Computed values

| crystal | space group | system | functional | remark | result |
|---|---|---|---|---|---|
| hexagonal perovskite Ba$_5$Nb$_4$O$_{15}$ | - | neutral barium vacancy defect, Wyckoff 2d, x = 1/3, y = 2/3, z = 0.57, barium-rich growth | r2SCAN meta-GGA | - | net moment change 0.0 μB |
| As$_2$SSc$_6$(010) surface | C2/m | 3.7 Å thick film | r2SCAN meta-GGA | - | avg. NN distance r$_{NN}$ 2.610 Å; geometric slab thickness excluding atomic radii 2.480 Å; minimum nearest-neighbour distance 2.533 Å |
| As$_2$Li$_3$Lu | P-3m1 | - | r²SCAN+SOC | - | volume per atom 16.8 Å3/atom |
| Cu$_2$F$_6$NiRb$_2$ | C2/m | - | HSE06 hybrid DFT | - | theoretical direct band gap 3.41 eV |
| amorphous titanium niobium germanium lanthanum oxide (Ti$_{0.39}$Nb$_{0.25}$Ge$_{0.18}$La$_{0.18}$O$_{2.035}$) | - | - | r²SCAN+rVV10 | a learned potential made the glass | mass density (ρ) 4.708 g/cm³; Young's modulus 88.615 GPa; mean cation coordination number 5.756; average distance between bonded atoms 2.067 Å; E$_{form}$ -3.004 eV/atom |
| CePa$_3$Rb$_4$S$_{12}$ | Im-3m | - | r²SCAN+rVV10 | - | PDOS(E$_F$) of cerium 5d orbitals per eV per atom of Ce 0.002; PDOS(E$_F$) of cerium 4f orbitals per eV per atom of Ce 0.11; PDOS(E$_F$) of protactinium 6d orbitals per eV per atom of Pa 0.003; PDOS(E$_F$) of protactinium 5f orbitals per eV per atom of Pa 0.074; PDOS(E$_F$) of sulfur 3p orbitals per eV per atom of S 0.54 |
| GeNiO$_5$Pt | Pc | - | r²SCAN+U | - | enthalpy of formation -0.99 eV/atom |
| BaO$_7$SrTa$_2$ | Immm | - | r2SCAN meta-GGA | - | average frequency weighted by the Ba partial VDOS 99 cm-1; average frequency weighted by the Sr partial VDOS 137 cm-1; average frequency weighted by the Ta partial VDOS 182 cm-1; average frequency weighted by the O partial VDOS 419 cm-1 |
| InN$_2$PTi$_4$ | P-6m2 | - | r2SCAN meta-GGA | - | imaginary part of the interband dielectric function at 0.5 eV 60; imaginary part of the interband dielectric function at 0.75 eV 50; imaginary part of the interband dielectric function at 1 eV 34; imaginary part of the interband dielectric function at 1.25 eV 27; imaginary part of the interband dielectric function at 1.5 eV 25; imaginary part of the interband dielectric function at 2 eV 22 |
| MnSr$_2$Te$_3$ | Pnma | - | r2SCAN meta-GGA | - | average on-site plus induced spin moment μ$_s$ per Mn 4.92 μB |
| cubic perovskite BaNpO$_3$ | - | - | HSE06 hybrid DFT | - | theoretical E$_g$ 2.93 eV |
| ClP$_3$ | Cmc2$_1$ | - | DFT-LDA | - | softest optical mode frequency at q = 0 (negative if unstable) -116.5 cm-1 |
| Hg$_2$Y$_3$ | P4/mmm | under 6 GPa pressure | r²SCAN+rVV10 | - | average DOS within approximately ±0.2 eV of the Fermi level 0.940 states/eV per atom |
| AsSbU | P4/nmm | - | r2SCAN meta-GGA | - | U 6d orbital occupancy per atom 2.6; U 5f orbital occupancy per atom 2.9; normalized first moment of the occupied U 5f projected density of states about E$_F$ -0.84 eV; Sb 5s orbital occupancy per atom 1.6; normalized first moment of the occupied Sb 5s projected density of states about E$_F$ -9.49 eV; Sb 5p orbital occupancy per atom 3.2 |
| CaSe$_4$Sr$_3$ | Cmmm | p-type carriers | r²SCAN+SOC | - | max. power factor/τ (T = 300 K) 6.2 ×10¹⁰ W/(m K² s); max. power factor/τ (T = 600 K) 17 ×10¹⁰ W/(m K² s); max. power factor/τ (T = 900 K) 32 ×10¹⁰ W/(m K² s) |
| BiInO$_3$ | R3c | absolute temperature 300 K | r2SCAN meta-GGA | - | third-order anharmonic force in classically sampled thermal configurations as a percent of the harmonic force 16; four-phonon share of heat-carrying phonon scattering in per cent 11; percentage of lattice thermal conductivity from wave-like tunnelling 11 |
| Ba$_2$SbTe$_5$ | I4mm | - | r²SCAN+rVV10 | - | ħω_p 4.24 eV; RMS Fermi velocity 10.2 ×10⁵ m/s; interconnect figure of merit ρλ 30.3 ×10⁻¹⁶ Ω m²; ω$_p$,min 1.25 eV; maximum Drude plasma frequency 5.12 eV; product of resistivity and electron mean free path along the most favourable axis 21.0 ×10⁻¹⁶ Ω m² |
| CuAlSnTe4 | I-4 | - | HSE06 hybrid DFT | - | volume per atom 31.8 Å3/atom |
| Hf$_3$La$_2$N$_6$(10-1) surface | C2/m | - | r2SCAN meta-GGA | - | surface energy per unit area 0.92 J/m2 |
| Co$_2$ScSn$_2$ | Pmmn | - | r2SCAN meta-GGA | - | Sn 5p orbital occupancy per atom 2.9; normalized first moment of the occupied Sn 5p projected density of states about E$_F$ -3.28 eV |
| AgCo$_2$Se$_4$ | Fd-3m | - | r2SCAN meta-GGA | - | density of states at the Fermi energy 0.47 per eV per atom |
| LiNa$_3$O$_5$Ru | P-1 | - | r2SCAN meta-GGA | - | Néel temperature 72 K; T$_{MFA}$ 148 K; Θ$_{CW}$ -12 K; energy width of the spin-wave spectrum 53 meV; maximum spin-wave velocity 15 km/s; spin-wave velocity along the slowest direction 4.3 km/s |
| Sr3Ta2O8 | R-3m | - | DD-RSH-CAM | - | theoretical E$_g$ 7.29 eV |
| AuBa$_2$Ga$_4$Zn$_3$ | P-4m2 | - | r2SCAN meta-GGA | - | real relative permittivity (n² − k²) at 633 nm -6.1; optical dielectric constant (imaginary part, 633 nm) 15 |
| Br$_6$MnNaRb$_2$ | Fm-3m | - | r²SCAN+U+rVV10 | - | Rb 4p orbital occupancy per atom 6.0; normalized first moment of the occupied Rb 4p projected density of states about E$_F$ -9.82 eV; Mn 3d orbital occupancy per atom 5.2; normalized first moment of the occupied Mn 3d projected density of states about E$_F$ -3.97 eV; Br 4p orbital occupancy per atom 5.6; normalized first moment of the occupied Br 4p projected density of states about E$_F$ -1.82 eV |
| PtInSb | F-43m | - | HSE06 hybrid DFT | - | theoretical E$_g$ 0.00 eV |
| Cu$_2$Ge$_2$Yb | I4/mmm | - | r2SCAN meta-GGA | - | bulk resistivity times mean free path along the axis where the product is largest 14.6 ×10⁻¹⁶ Ω m² |
| BiCuLa$_2$S$_5$ | Pnma | - | r2SCAN meta-GGA | - | magnitude of e²qQ/h at the Cu site 12.3 MHz; maximum copper nuclear quadrupole resonance (NQR) frequency 6.84 MHz |
| CsRbTe$_3$Ti | C2/m | - | r²SCAN+rVV10 | - | Te 5s orbital occupancy per atom 1.8; centroid of the occupied Te 5s PDOS (E$_{VBM}$ = 0) -9.91 eV; Te 5p orbital occupancy per atom 4.8; centroid of the occupied Te 5p PDOS (E$_{VBM}$ = 0) -1.34 eV |
| SrZnOSe | P63mc | - | r2SCAN meta-GGA | - | elastic stiffness C11 114 GPa; elastic stiffness C12 51.2 GPa; elastic stiffness C13 38.9 GPa; elastic stiffness C33 86.9 GPa; elastic stiffness C44 30.9 GPa |
| LaPdY | P2$_1$/c | - | r2SCAN meta-GGA | - | real relative permittivity (n² − k²) at 633 nm -8.2; optical dielectric constant (imaginary part, 633 nm) 16 |
| HfP$_4$Pd$_4$TiZr | Pm | - | r2SCAN meta-GGA | - | elastic stiffness C44 76.5 GPa; elastic stiffness C55 62.6 GPa; elastic stiffness C66 86.5 GPa; elastic stiffness C15 5.8 GPa; elastic stiffness C25 -7.0 GPa; elastic stiffness C35 7.9 GPa |